Within DFT (r2SCAN), TlFeVSe3 [P21/m] is found to have a mean Bader charge (Tl) of 0.59 e, a mean Bader charge (Fe) of 0.79 e, a mean Bader charge (V) of 1.32 e and a mean Bader charge (Se) of -0.90 e.
V₂AmNa₃O₈ [P2₁/c] was studied in DFT (r2SCAN), where its mean Bader charge (Na) equals 0.89 e, its mean Bader charge (Am) equals 2.18 e, its mean Bader charge (V) equals 2.24 e and its mean Bader charge (O) equals -1.17 e.
Fe₅Hf₂SiB₂ [P4/mbm] was studied in DFT (r2SCAN), where its mean Bader charge (Hf) equals 1.59 e, its mean Bader charge (Fe) equals -0.24 e, its mean Bader charge (Si) equals -0.25 e and its mean Bader charge (B) equals -0.86 e.
HgCaNa₂F₆ [R3] was studied in DFT (r2SCAN), where its mean Bader charge (Na) equals 0.90 e, its mean Bader charge (Ca) equals 1.67 e, its mean Bader charge (Hg) equals 1.32 e and its mean Bader charge (F) equals -0.80 e.
Nb3V2Si3 [P63/mcm] was studied in DFT (r2SCAN), where its mean Bader charge (Nb) equals 0.79 e, its mean Bader charge (V) equals 0.80 e and its mean Bader charge (Si) equals -1.33 e.
Ga₂ZnSe₂S₂ [C2] was studied in DFT (r2SCAN), where its mean Bader charge (Zn) equals 0.89 e, its mean Bader charge (Ga) equals 1.20 e, its mean Bader charge (Se) equals -0.74 e and its mean Bader charge (S) equals -0.91 e.
Al₄CuPdBa₂ [Amm2] was studied in DFT (r2SCAN), where its mean Bader charge (Ba) equals 1.16 e, its mean Bader charge (Pd) equals -2.85 e, its mean Bader charge (Cu) equals -2.08 e and its mean Bader charge (Al) equals 0.65 e.
Within DFT (r2SCAN), Ir₃VCa₂ [P6₃/mmc] is found to have a mean Bader charge (Ca) of 1.32 e, a mean Bader charge (V) of 1.07 e and a mean Bader charge (Ir) of -1.24 e.